Simulation summary

## tetragonal ScPd₂In₇ (space group I4/mmm)
DFT-r2SCAN results
electrons per atom (filled shells, In 5p): 2.0
band centre from the Fermi level (filled shells, In 5p): -3.38 eV

## cubic LiZrPdTl (space group P4̄3m)
AM05 results
remark: doubtful: it includes the strain energy of another functional's geometry
energy of formation: -0.3 eV per atom

## monoclinic Tl₂Ag₂USe₄ (space group C2/m)
DFT-HSE06 results
calculated band gap: 1.6 eV

## monoclinic Cs₄IrO₄ (space group C2/m)
r2SCAN+rVV10 results
remark: the magnetic order is undecided
net moment: 0.0 μB per atom

## tetragonal CsIF (space group I4/mmm)
WC results
volume: 32 Å³ per atom

## orthorhombic Cs₂WS₄ (cesium tetrathiotungstate) (space group Pnma), at 300 K
r2SCAN+rVV10 results
median free path (heat carriers): 11 nm
median speed (heat carriers): 1.4 km/s
median lifetime (heat carriers): 7.0 ps

## tetragonal BaAg₆As₂ (space group P4/mmm)
DFT-r2SCAN results
field gradient Vzz (Ba): 1.43 ×10²¹ V/m²
field gradient's asymmetry (Ba): 0.00
quadrupole coupling size (Ba): 8.15 MHz
highest NQR line (Ba): 4.08 MHz
field gradient Vzz (As): 19.8 ×10²¹ V/m²
field gradient's asymmetry (As): 0.00

## Ca2Ag4Al5 (space group Immm)
DFT-r2SCAN results
field gradient Vzz (Ca): 1.82 ×10²¹ V/m²
field gradient's asymmetry (Ca): 0.03
quadrupole coupling size (Ca): 1.79 MHz
highest NQR line (Ca): 0.384 MHz
field gradient Vzz (Ag): -5.80 ×10²¹ V/m²
field gradient's asymmetry (Ag): 0.42

## tetragonal HfTi₂Pt₄Sb₄ (space group I4̄2m)
DFT-r2SCAN results
energy above hull: 8 meV/atom
cohesive energy: 5.32 eV/atom
density: 10.62 g/cm³
formation energy with spin-orbit coupling: -0.884 eV/atom

## orthorhombic perovskite lead(II) zirconate (space group Pbam), (001) surface, outermost layer Pb₂O₂, subsurface O, from the bulk band edges
DFT-r2SCAN results
surface electron affinity: 1.9 eV

## P4mm PbTiO₃(100) on a P3̄m1 La₂O₂Se(011̄1) substrate
r2SCAN+rVV10 with HSE06 band edges results
valence offset (film less substrate): -0.656 eV
conduction offset (film less substrate): -1.06 eV

## tetragonal NaPt₄Cd₈ (space group I4/mmm)
DFT-r2SCAN results
energy of formation: -0.4 eV per atom

## trigonal BaOsFeO₆ (space group P312)
DFT-r2SCAN results
lattice constant a: 5.138 Å
lattice constant c: 5.613 Å
density: 6.204 g/cm³
mean distance to the nearest neighbour: 1.972 Å

## Heusler NbCo₂Al, neutral Co(Nb) center, 32-atom cell
PBEsol+DMFT results
largest lasting moment of a d shell in the paramagnet: 1.720 μB
largest instantaneous moment of a d shell: 1.923 μB

## rhombohedral Sn₄As₃ (space group R3̄m)
r2SCAN+rVV10, with faces that a learned potential relaxed and DFT didn't results
formation energy of a 5 nm particle, from slabs that a learned potential relaxed and DFT didn't: 0.034 eV per atom

## ilmenite-type zinc metasilicate (space group R3̄), Se(Zn) center, 1 in 8
DFT-HSE06 results
calculated widest gap near the Fermi level: 3.622 eV
calculated gap between filled and empty levels: 3.622 eV

## cubic Nb₃Ir (space group Pm3̄n)
PBEsol+DMFT results
largest lasting moment of a d shell in the paramagnet: 0.083 μB
largest instantaneous moment of a d shell: 1.720 μB
mass enhancement of the quasiparticles: 1.088

## orthorhombic BiSc₂TeO₈ (space group Cmmm)
DFT-r2SCAN results
shear modulus: 82.2 GPa
Young's modulus: 213 GPa
Poisson ratio: 0.29
density: 6.08 g/cm³
hydrostatic bulk modulus: 169 GPa
universal anisotropy index: 1.4

## beta-gallium sesquioxide (space group C2/m), (C(O)–Li(Ga)) defect complex
DFT-HSE06 results
remark: C_O–Li_Ga(+4) has rearranged away from the named sites
transition level above valence band (+4/+2): 2.75 eV
transition level below conduction band (+4/+2): 1.43 eV

## a-SiO₂–Y₂O₃–La₂O₃ (65.8 mol% SiO₂, 24.8 mol% Y₂O₃, 9.4 mol% La₂O₃)
a learned potential results
density: 4.084 g/cm³
number density: 71.811 atoms/nm³
mean coordination of the cations: 5.480

## a-O₆₆.₆₇Zr₃₃.₃₃, Ta(Zr) center, mean over sites
DFT-r2SCAN results
remark: the same calculation in HSE06 failed its lab check; a learned potential made the glass
transition level above valence band (+1/0): 3.56 eV
transition level above valence band (0/-1): 3.81 eV
transition level above valence band (+1/-1): 3.69 eV

## triclinic C₇H₅BrO₃ (space group P1̄)
r2SCAN+rVV10 results
mean electron mass: 3.80 electron masses

## monoclinic BiSe₂ (bismuth diselenide) (space group C2/m)
r2SCAN+rVV10 results
energy of formation: -0.3 eV per atom

## cubic lanthanum aluminium oxide
DFT-r2SCAN results
electrons per atom (filled shells, O 2p): 5.0
band centre from the valence band top (filled shells, O 2p): -2.21 eV